Calculated properties

Formula; Symmetry; Case; Functional; Remark; Result; measured
nickel zinc germanide (Ni₃Zn₃Ge); R3̄m; -; HSE; -; mean atomic volume 13.2 Å³/atom; -
intermetallic SrCuPb; I4₁md; -; HSE; -; density of electronic states g(E) within roughly 0.2 eV on either side of the Fermi level 0.441 states/eV per atom; -
TaB; Cmcm; -; r²SCAN; -; formation energy -0.89 eV atom⁻¹; -
LiSrLaO3; Pnma; -; r2SCAN shifted to the HSE06 gap; -; "n(0) 1.94; electronic dielectric constant 3.77; RI at 589 nm 1.98; static electronic birefringence 0.024; birefringence Δn at 589 nm 0.025; Abbe number 39"; -
intermetallic Zr₂PdPtAl₂; P6̄m2; -; r²SCAN; -; theoretical band gap 0.00 eV; -
BiSbO3; Pna21; +3% uniaxial strain along [100], other dimensions held; r²SCAN; -; "lowest optical phonon frequency at Γ (imaginary shown as negative) 33.31 cm^-1; mean high-frequency relative permittivity 4.849; isotropically averaged refractive index n(λ → ∞) 2.202"; -
beta-KFeSiO₄; -; -; r2SCAN+U; -; "number of electrons in occupied 2p states per O atom 5.2; O 2p-band center vs. VBM (occupied states) -2.30 eV"; -
intermetallic Y₂RuPdAl₄; Amm2; -; r²SCAN; -; mean atomic volume 19.0 Å³/atom; -
Cs3AgMg2Cl8; P-3m1; -; r2SCAN+rVV10; -; formation energy -2.05 eV atom⁻¹; -
sodium protactinium oxide (Na₄PaO₅); I4/m; -; r²SCAN; -; "average QTAIM charge of Na 0.87 e; average QTAIM charge of Pa 2.86 e; average QTAIM charge of O -1.26 e"; -
intermetallic La₂IrSn; P2₁/m; -; r²SCAN; -; formation energy -0.83 eV atom⁻¹; -
silver hafnium fluoride (Ag₂HfF₆); P6̄2m; p-type conduction; HSE06 + spin-orbit coupling; The holes are so heavy that they may hop rather than move in bands, which the calculation assumes; "Seebeck coefficient at 900 K and a carrier concentration of 1e+18 cm⁻³ 926 μV K⁻¹; Seebeck coefficient at 900 K and a carrier concentration of 1e+19 cm⁻³ 727 μV K⁻¹; Seebeck coefficient at 900 K and a carrier concentration of 1e+20 cm⁻³ 529 μV K⁻¹; Seebeck coefficient at 900 K and a carrier concentration of 1e+21 cm⁻³ 333 μV K⁻¹"; -
intermetallic MnIr₃; Pm3̄m; -; r²SCAN; -; "density 18.83 g cm⁻³; ΔE vs. competing phases 29 meV atom⁻¹; cohesive energy 6.37 eV atom⁻¹; D(EF) 0.95 per eV per atom"; -
GeBi₂Te₄; R3m; -; rVV10; -; lowest optical phonon frequency at Γ (imaginary shown as negative) 29.78 cm^-1; -
copper tungstate (CuWO₄); P2₁/c; -; HSE; -; "theoretical lowest direct bandgap 2.22 eV; theoretical band gap in the presence of spin-orbit coupling 2.21 eV"; CuWO4 (P-1): band gap = 2.25 eV
strontium copper ruthenium oxide (Sr₂CuRuO₆); I4/m; -; r²SCAN; -; net magnetic moment μ 0.00 μB/atom; -
lanthanum nickel palladium phosphide (LaNiPdP₂); P4/nmm; -; r²SCAN; -; average interband ε₂ between 800 and 2500 nm 30; -
Sc2InAlN4; Cmmm; -; r²SCAN; -; mh* (harmonic average over directions) 0.348 mₑ; -
PtRu2NiGe4; Pm; -; PBEsol+DMFT; -; "maximum dynamically screened moment of a d shell in the paramagnetic state 0.099 μ_B; largest instantaneous d-electron local moment 1.464 μ_B; mass enhancement m*/m 1.160"; -
niobium indium carbide (Nb₇In₂C₆); P3̄m1; -; r²SCAN; -; mean atomic volume 13.3 Å³/atom; -
Lu₂CTe; P6₃/mmc; -; r²SCAN; -; "Fermi-level DOS projected onto Lu 5d orbitals (per eV per Lu atom) 0.15; Fermi-level DOS projected onto Lu 4f orbitals (per eV per Lu atom) 0.001; Fermi-level DOS projected onto C 2p orbitals (per eV per C atom) 0.038; Fermi-level DOS projected onto Te 5s orbitals (per eV per Te atom) 0.001; Fermi-level DOS projected onto Te 5p orbitals (per eV per Te atom) 0.12"; -
C₉H₁₁Cu₂N₁₅ (0 0 1); P1̄; HN-terminated, with N beneath, from the bulk band edges; r2SCAN+rVV10; -; surface ionisation energy 6.12 eV; -
C10H12Br4CuN2; C2/c; -; r2SCAN+rVV10; -; "E_above_hull 173 meV atom⁻¹; cohesive energy 4.47 eV atom⁻¹; density 2.42 g cm⁻³"; -
intermetallic Ti₂Nb₂IrCu; P4/mmm; -; PET-MAD-S 1.6 (machine-learned potential); -; lowest optical phonon frequency at Γ (imaginary shown as negative) 93.79 cm^-1; -
Ga5PAsSb3; R3m; +0.5% uniaxial strain along [11-20]; PET-OMat-S (machine-learned potential); -; lowest optical phonon frequency at Γ (imaginary shown as negative) 34.23 cm^-1; -
silver indium aluminum selenide (AgIn₄AlSe₈); P4̄2m; -; r2SCAN and r2SCAN+rVV10; signs depend on the cell's orientation; "r41 (ionic) 1.85 pm/V; r63 (ionic) 0.78 pm/V"; -
Cd4TeSe2S; I-42m; Cd vacancy, in the growth that favours it most; r2SCAN+rVV10 with HSE06 band edges; -; "formation energy (charge +4, Fermi level at VBM) 2.28 eV; formation energy (charge +3, Fermi level at VBM) 1.76 eV; formation energy (charge +2, Fermi level at VBM) 1.54 eV; formation energy (charge +1, Fermi level at VBM) 2.35 eV; formation energy (charge 0, Fermi level at VBM) 2.19 eV; formation energy (charge -1, Fermi level at VBM) 2.72 eV"; -
actinium chromium ruthenium oxide (AcCrRuO₆); C2; -; r2SCAN+U; -; electron band mass 5.40 mₑ; -
LiCuZnGeS₄; I4̄; -; HSE; -; theoretical band gap 2.69 eV; -
CsPuBS4; P-1; -; r²SCAN; -; "E_above_hull 31 meV atom⁻¹; cohesive energy 4.49 eV atom⁻¹; density 4.93 g cm⁻³; E_form (SOC) -1.366 eV atom⁻¹"; -
PuF5; I4/m; at 300 K; r2SCAN+rVV10; -; "median mean free path (MFP) of heat-conducting phonons 8.6 nm; median group velocity of heat-carrying phonons 3.1 km s⁻¹; thermal-conductivity-weighted median phonon lifetime 2.4 ps"; -
Ba3Al2P4; C2/c; -; HSE06 + spin-orbit coupling; -; "undoped thermopower at 900 K with ∇T along the direction of best electrical conduction 491 μV K⁻¹; zero-doping Seebeck coefficient at 900 K in the second most conductive principal direction -621 μV K⁻¹; Seebeck coeff. (intrinsic, 3rd most conductive direction, 900 K) -422 μV K⁻¹"; -